Calculated properties

When interstitial Te in ZnCdTe2 (space group #8) is calculated with r2SCAN+rVV10 with HSE06 band edges, the 0–0 transition energy for electron capture starting from charge state +1 is 1.49 eV, the relaxation energy for electron capture in charge state +1 is 0.15 eV, the mean phonon energy ħω for electron capture at q = +1 is 14 meV, the S (Huang–Rhys, lower bound) for e⁻ capture at q = +1 is 10.5, the configuration-coordinate crossing-point barrier for electron capture by the +1 charge state is 2.96 eV and the vertical emission energy for radiative electron capture by the +1 state is 1.34 eV.

When SnCdPAs (space group #24) (-1% biaxial strain in the (100) plane) is calculated with HISS, the V/N is 26.1 Å³ per atom.

We ran r2SCAN meta-GGA on GaIr4Sc3 (space group #166) and found that its DOS at the Fermi level (SOC included) is 0.02 per eV per atom.

We ran r2SCAN meta-GGA on Nb2LaNaO7 (space group #119) and found that its ΔE_hull is 53 meV atom⁻¹, its cohesive energy is 6.49 eV atom⁻¹ and its D_calc is 4.73 g/cm³.

We ran r2SCAN meta-GGA on SnAuMg2Sr (space group #107) and found that its nearest-neighbour bond length d(Au–Sn) is 2.76 Å, its nearest-neighbour bond length d(Mg–Au) is 2.76 Å and its nearest-neighbour bond length d(Sr–Sn) is 3.50 Å.

When AuLa2O4 (space group #64) is calculated with r2SCAN meta-GGA (remark: has imaginary modes; without LO-TO splitting), the highest-frequency Γ mode without LO–TO splitting is 522 cm-1.

When valence-band holes in LiKTe (space group #129) is calculated with r2SCAN + SOC, the Seebeck coefficient S at T = 600 K and doping concentration 1e+18 cm⁻³ is 629 μV K⁻¹, the Seebeck coefficient S at T = 600 K and doping concentration 1e+19 cm⁻³ is 431 μV K⁻¹, the Seebeck coefficient S at T = 600 K and doping concentration 1e+20 cm⁻³ is 239 μV K⁻¹ and the Seebeck coefficient S at T = 600 K and doping concentration 1e+21 cm⁻³ is 100 μV K⁻¹.

When PdSc2Ge3 (space group #8) is calculated with r2SCAN meta-GGA, the Fermi-level DOS projected onto Sc 3d orbitals (per eV per Sc atom) is 0.85, the Fermi-level DOS projected onto Pd 4d orbitals (per eV per Pd atom) is 0.23, the Fermi-level DOS projected onto Ge 4s orbitals (per eV per Ge atom) is 0.048 and the Fermi-level DOS projected onto Ge 4p orbitals (per eV per Ge atom) is 0.32.

When Ag4SeO4I2 (space group #33) is calculated with r2SCAN meta-GGA, the m*_DOS (electrons) is 0.24 m₀, the effective density of states at the conduction band edge at 300 K is 3e+18 per cm³, the energy separation to the next conduction band is 1.45 eV, the hole effective mass is 1.9 m₀, the m_dh* is 4.2 m₀ and the effective density of states for holes at T = 300 K is 2.1e+20 per cm³.

We ran r2SCAN meta-GGA on Al10Si2O19 (space group Pm) and found that its mean Bader atomic volume of aluminum is 3.4 Å3, its mean Bader atomic volume of silicon is 2.9 Å3 and its mean Bader atomic volume of oxygen is 15.4 Å3.

We ran r2SCAN meta-GGA on Ca4O3 (space group P4/nmm) (remark: the magnetic order is undecided) and found that its largest atomic magnetic moment is 0.09 μ_B, its net magnetization is 0.02 T and its magnitude of the spin polarization at the Fermi level is 46 %.

We ran r2SCAN+rVV10 with HSE06 band edges on a Ga-on-Al antisite defect in AlGaSb2 (space group #115) (in the growth that favours it most) and found that its defect formation energy at the valence band maximum (q = 0) is -0.03 eV.

We ran r2SCAN meta-GGA on RuMn4Ta (space group #216) and found that its real part of the dielectric function at 633 nm is 6.8 and its imaginary relative permittivity (2nk) at 633 nm is 35.

We ran r2SCAN+rVV10 on NiH4I2O10·6H2O (space group P21/c) and found that its zz component of the Ni electric-field-gradient tensor in its principal axis system is 1.43 ×10²¹ V/m², its Ni-site field-gradient asymmetry parameter is 0.28, its magnitude of e²qQ/h at the Ni site is 5.59 MHz, its highest ν_NQR(Ni) is 2.83 MHz, its zz component of the I electric-field-gradient tensor in its principal axis system is -10.9 ×10²¹ V/m² and its I-site field-gradient asymmetry parameter is 0.68.

When SrPd2SnP (space group P4/nmm) is calculated with r2SCAN meta-GGA, the reflectance at 450 nm is 21 %, the reflectance at 550 nm is 62 %, the reflectance at 633 nm is 63 % and the reflectance at 650 nm is 64 %.

When K2NiF4-type Ca2SiO4 (space group I4/mmm) is calculated with DFT (PBEsol), the lowest optical-branch frequency at the BZ center (negative for an imaginary mode) is 193.2 cm-1, the mean clamped-ion dielectric constant is 3.798, the orientationally averaged refractive index in the long-wavelength limit is 1.949 and the birefringence Δn (n_e − n_o) is 0.009. Experiment gives Ca2SiO4 (β (larnite), P21/c) a refractive index of 1.715 (at 589 nm). Experiment gives Ca2SiO4 (β, P21/c) a size of the birefringence of 0.016.